compound; symmetry; functional; result
Al3Fe4; I4/mmm, #139; r²SCAN; "unit cell volume 178.1 Å³; number of atoms in the cell 14; volume per atom 12.72 Å³"
Bi3Cu2Ag2Sr4As; Imm2, #44; r²SCAN; "unit cell volume 669.0 Å³; number of atoms in the cell 24; volume per atom 27.87 Å³"
Al2In4NP5; Pm, #6; MS-B86bl; unit cell volume (Z = 1) 269.0 Å³
L12 Al3Sc; -; r²SCAN; "unit cell volume 68.19 Å³; number of atoms in the cell 4; volume per atom 17.05 Å³"
Ag2IrRuLa4; Pm, #6; GGA-PBEsol; volume of the unit cell (8 atoms) 203.3 Å³
Ag4BC; P4/mmm; r²SCAN; conventional cell volume (Z = 1) 87.59 Å³
Al2NbHf3; P-3m1, #164; r²SCAN; cell volume V (Z = 1) 114.4 Å³
NbPt; P4/mmm; MACE-MPA-0 (machine-learned potential); "unit cell volume 32.99 Å³; number of formula units Z 1"
Co2Ta3Si; Fd-3m, #227; r²SCAN; "unit cell volume (96 atoms) 1367 Å³; volume per atom 14.24 Å³"
RuGa2; Fddd; r²SCAN; "conventional cell volume 336.0 Å³; number of atoms in the cell 24"
Al2W3Mo2Ta; C2, #5; EAM (force field); "unit cell volume 269.6 Å³; number of formula units Z 2"
YInBr6; C2; rVV10; volume of the conventional unit cell (16 atoms) 526.3 Å³